With r2SCAN meta-GGA, we obtain for TaIrSn in F-43m a conventional cell volume of 237.6 Å³ and a number of atoms in the cell of 12.

With r2SCAN meta-GGA, we obtain for FeCo4Pt2Ga in Amm2, orthorhombic a unit cell volume of 201.9 Å³ and a number of atoms in the cell of 16.

Calculations on Hg2PBr in R3m, rhombohedral with DFT (PBEsol) yield a unit-cell volume (hexagonal axes) of 350.9 Å³ and a number of formula units Z of 3.

With r2SCAN meta-GGA, we obtain for Ti2NbO6 in P-31m, trigonal a cell volume V of 95.76 Å³ and a number of atoms in the cell of 9.

With r2SCAN meta-GGA, we obtain for M'-YTaO4 in P2/c, monoclinic a volume of the unit cell (12 atoms) of 147.2 Å³.

With r²SCAN+rVV10, we obtain for KSiO2(OH) in P21, monoclinic a volume of the conventional unit cell of 157.9 Å³, a number of atoms in the cell of 12 and a volume per atom of 13.16 Å³.

With r2SCAN meta-GGA, we obtain for Gd8V7O24 in P-1, triclinic a cell volume V of 451.2 Å³, a number of atoms in the cell of 39 and a volume per atom of 11.57 Å³.

With r²SCAN+rVV10, we obtain for Lu2SnTe4 in P4122, tetragonal a cell volume V (Z = 4) of 932.1 Å³.

With r2SCAN meta-GGA, we obtain for GdCu5In in Pnma, orthorhombic a conventional cell volume of 429.5 Å³ and a number of formula units Z of 4.

With HSE06+D3, we obtain for Pb2Bi2Te4S in P-3m1 a conventional cell volume of 277.0 Å³ and a number of formula units Z of 1.

With r²SCAN+rVV10, we obtain for KNaCu2O4 in P21/m a volume of the conventional unit cell of 235.2 Å³ and a number of atoms in the cell of 16.

With PET-OMat-S (machine-learned potential), we obtain for V3Zn in P4/mmm a unit cell volume of 54.95 Å³ and a number of atoms in the cell of 4.

With MACE-MPA-0+D3(BJ) (machine-learned potential), we obtain for β-quartz SiO2 a unit-cell volume of 124.3 Å³ and a number of formula units Z of 3.

Calculations on TaSiC2 in I-42d, tetragonal with DFT (PBEsol) yield a unit cell volume (Z = 4) of 192.4 Å³.

With PET-MAD-S 1.6 (machine-learned potential), we obtain for Be2Zn5S7 in R3m, rhombohedral a cell volume (hexagonal axes) of 761.0 Å³, a number of formula units Z of 3 and a volume per atom of 18.12 Å³.

Calculations on rock salt InSe in Fm-3m, cubic with DFT (PBE) yield a volume of the conventional unit cell (Z = 4) of 208.1 Å³.

Calculations on CdHgSe2 in R3m with PBE+D3 yield a unit cell volume (hexagonal axes) of 350.7 Å³ and a number of formula units Z of 3.

Calculations on eta-AuSn4 in Ccce with DFT (PBEsol) yield a volume of the unit cell (Z = 4) of 497.9 Å³.

Calculations on NaV2O4 in C2/c, monoclinic with r2SCAN meta-GGA yield a unit cell volume of 326.2 Å³ and a number of formula units Z of 4.

Calculations on diamond (C) with r2SCAN meta-GGA yield a unit cell volume of 45.24 Å³ and a number of atoms in the cell of 8.

With r2SCAN meta-GGA, we obtain for hcp Mg in P63/mmc, hexagonal a unit cell volume of 44.86 Å³ and a number of atoms in the cell of 2.

With PET-OMAD-S (machine-learned potential), we obtain for Rh5Cu in P4/mmm, tetragonal a cell volume V (Z = 1) of 79.06 Å³.

Calculations on Bi3SbSe4Te2 in Cm, monoclinic with HSE06+D3(BJ) yield a cell volume of 568.1 Å³ and a number of formula units Z of 2.

Calculations on α-SnS with rev-vdW-DF2 yield a unit cell volume of 197.0 Å³ and a number of formula units Z of 4.

With PBEsol+D3(BJ), we obtain for stannite Cu2HgGeS4 in I-42m, tetragonal a unit cell volume (16 atoms) of 305.2 Å³.

Calculations on GeSi3 in P2/m, monoclinic with GFN1-xTB (tight binding) yield a unit cell volume of 180.2 Å³ and a number of atoms in the cell of 8.

With DFT (PBEsol), we obtain for In3YSb2Te6 in Cm, monoclinic a unit cell volume (24 atoms) of 771.9 Å³ and a volume per atom of 32.16 Å³.

Calculations on LaRuGe in P4/nmm with r²SCAN+rVV10 yield a volume of the unit cell of 131.0 Å³, a number of formula units Z of 2 and a volume per atom of 21.83 Å³.

With r2SCAN meta-GGA, we obtain for Ru2PtCuAl2 in Cmmm, orthorhombic a unit-cell volume (Z = 2) of 159.2 Å³.

Calculations on Ga2BC2 in I4/mmm, tetragonal with r²SCAN+SOC yield a volume of the unit cell (10 atoms) of 109.0 Å³.

Calculations on TiMo2TaS8 in P-6m2 with vdW-DF3-opt1 yield a unit-cell volume (Z = 1) of 219.1 Å³ and a volume per atom of 18.26 Å³.

Calculations on hcp Tl with SCAN yield a unit cell volume (2 atoms) of 59.13 Å³.